Calculated properties

Task: estimate the DFT-r2SCAN result for Ga2Si in C2.
Answer: net moment 0.00 μB/formula unit

Q: What does DFT-HSE06 give for FePtPdCu in #216 (remark: another spin order may be lower)?
A: The net moment is 4.11 μB/formula unit.

Q: What does r2SCAN+rVV10 give for CsDyMg2S4 in #166 (remark: 4f moments left out)?
A: The net moment is 0.00 μB/formula unit.

Task: estimate the HSE06+D3 result for LiCuMgSnS4 in #82.
Answer: net moment 0.00 μB/formula unit

Task: estimate the r2SCAN+rVV10 result for HgZnSnS4 in I-4.
Answer: net moment 0.00 μB/formula unit

Q: What does DFT-PBEsol give for CoAl2Mo8S20 in #164?
A: The net moment is 0.00 μB/formula unit.

Task: estimate the DFT-r2SCAN result for BaSr3Ti2Ge2O12 in #123.
Answer: net moment 0.00 μB/formula unit

Q: What does DFT-r2SCAN give for HfZr2N2 in #166?
A: The net moment is 0.00 μB/formula unit.

Task: estimate the DFT-r2SCAN result for Rh2InPb in #225.
Answer: net moment 0.66 μB/formula unit

Task: estimate the r2SCAN+U result for InCrF6 in #74.
Answer: net moment 0.00 μB/formula unit

Q: What does r2SCAN+U give for Cu2Ni7O12 in C2/m?
A: The net moment is 0.00 μB/formula unit.

Task: estimate the DFT-r2SCAN result for cubic perovskite KCaH3.
Answer: net moment 0.00 μB/formula unit

Q: What does TM give for Ag3CoAl4 in P4/mmm (remark: another spin order may be lower)?
A: The net moment is 0.70 μB/formula unit.

Task: estimate the DFT-r2SCAN result for ScSnH in #187.
Answer: net moment 0.00 μB/formula unit

Q: What does DFT-r2SCAN give for Rb4K2Kr3Te3 in I4/mmm?
A: The net moment is 0.00 μB/formula unit.

Q: What does HSE12s give for CoPt3 in #166?
A: The net moment is 3.10 μB/formula unit.

Task: estimate the r2SCAN+rVV10 result for Bi6Hf9Te16 in P-1.
Answer: net moment 0.00 μB/formula unit

Q: What does DFT-PBEsol give for La2RuAlO6 in P4/mmm?
A: The net moment is 0.38 μB/formula unit.

Q: What does DFT-r2SCAN give for MoCr2Si6 in I4/mmm?
A: The net moment is 0.00 μB/formula unit.

Q: What does r2SCAN+U give for LiMgZnCoMn2O8 in #19 (remark: the magnetic order is undecided)?
A: The net moment is 0.00 μB/formula unit.

Task: estimate the r2SCAN+rVV10 result for Ba2MgCl6 in #225.
Answer: net moment 0.00 μB/formula unit

Q: What does r2SCAN+U give for Li2CoF4 in #12?
A: The net moment is 0.00 μB/formula unit.

Task: estimate the DFT-r2SCAN result for Na2CrZr2S6 in #12.
Answer: net moment 2.05 μB/formula unit

Task: estimate the DFT-HSE06 result for Rb2ZnSnTe4 in #121.
Answer: net moment 0.00 μB/formula unit

Task: estimate the r2SCAN+rVV10 result for PoO(TeO3) in #46.
Answer: net moment 0.00 μB/formula unit

Q: What does DFT-PBEsol give for FePd3Ge4 in #6 (remark: the magnetic order is undecided)?
A: The net moment is 0.00 μB/formula unit.

Task: estimate the r2SCAN+rVV10 result for RbRuS2 in #15.
Answer: net moment 0.00 μB/formula unit

Task: estimate the r2SCAN+rVV10 result for TlFeTe2 in Fdd2.
Answer: net moment 0.00 μB/formula unit

Task: estimate the DFT-r2SCAN result for Dy2RuCd2 in #139 (remark: 4f moments left out).
Answer: net moment 0.00 μB/formula unit

Q: What does DFT (LDA) give for IrMn in #123?
A: The net moment is 0.00 μB/formula unit.

Task: estimate the mTASK result for IrCo3Ni2 in P3m1 (remark: another spin order may be lower).
Answer: net moment 7.89 μB/formula unit

Q: What does DFT (LDA) give for WCo2Al in #225?
A: The net moment is 1.46 μB/formula unit.